Computed values

Compound & Symmetry & Functional & Remark & Result \\
\hline
Ag1 Cs4 Cu3 & #25 & r2SCAN+SOC & - & cell volume 318.0 Å³; number of atoms in the cell 8 \\
N1 S4 Sc5 & #139 & r²SCAN & - & cell volume (20 atoms) 332.2 Å³ \\
Ag1 Au1 In1 & #107 & PBEsol & - & cell volume 111.4 Å³; number of atoms in the cell 6; volume per atom 18.56 Å³ \\
Nb & Fm-3m & PBEsol & - & cell volume (4 atoms) 72.31 Å³; volume per atom 18.08 Å³ \\
C5 Nb1 Ta4 & #194 & r²SCAN & - & cell volume (20 atoms) 222.6 Å³ \\
Au2 Ba1 Bi2 Ca1 & #164 & r²SCAN & - & cell volume 178.5 Å³; number of atoms in the cell 6; volume per atom 29.76 Å³ \\
Co1 K3 O4 & #47 & HSE06 & - & cell volume 165.6 Å³; number of formula units Z 1; volume per atom 20.70 Å³ \\
Al2 As3 In5 P4 & #160 & r²SCAN & - & cell volume (hexagonal axes) 1062 Å³; number of formula units Z 3 \\
Au3 Cs2 Zn3 & #156 & r²SCAN & - & cell volume (Z = 1) 234.7 Å³; volume per atom 29.34 Å³ \\
F6 Rb1 Sc1 Sn1 & #1 & r²SCAN & doubtful & cell volume 153.6 Å³; number of atoms in the cell 9 \\
In2Al2NP3 & P3m1 & PBEsol & - & cell volume (Z = 1) 161.5 Å³ \\
Ga1 N3 Sc2 & #71 & SevenNet-0 (machine-learned potential) & - & cell volume 131.4 Å³; number of formula units Z 2 \\
PbHfO3 & Cm & r²SCAN & - & cell volume 285.4 Å³; number of atoms in the cell 20 \\
Al1 W1 & #129 & r2SCAN-L & - & cell volume (Z = 2) 61.48 Å³ \\
Au1 O1 Sc1 & #2 & r²SCAN & - & cell volume 1062 Å³; number of atoms in the cell 72; volume per atom 14.75 Å³ \\
Ag1 La2 & #123 & MACE-MPA-0 (machine-learned potential) & - & cell volume (6 atoms) 184.8 Å³; volume per atom 30.79 Å³ \\
Al8 Gd2 Ge4 Hg1 Pt1 & #12 & PBEsol & - & cell volume (Z = 2) 633.3 Å³; volume per atom 19.79 Å³ \\
Cd2SnO4 & Pbam & LDA & - & cell volume 173.7 Å³; number of formula units Z 2; volume per atom 12.41 Å³ \\
Zr2Ru3PdSi3 & Amm2 & PBEsol & - & cell volume 268.6 Å³; number of atoms in the cell 18 \\
Sc2OsIr & Fm-3m & r²SCAN & - & cell volume (Z = 4) 263.2 Å³ \\
Al1 Cr3 Ga1 Mn1 & #99 & r²SCAN & - & cell volume 72.00 Å³; number of formula units Z 1 \\
Ga2 N5 Sc3 & #71 & MACE-MPA-0 (machine-learned potential) & - & cell volume (20 atoms) 215.8 Å³ \\
In4(P2S6)3 & P21/c & r2SCAN+rVV10 & - & cell volume 1258 Å³; number of formula units Z 2 \\
hexagonal Sb$_{2}$Te & - & rVV10 & - & cell volume (9 atoms) 305.0 Å³ \\